Computed values

Within r²SCAN, EuCuBeSi2 in I-4m2 is found to have a K0 of 96 GPa.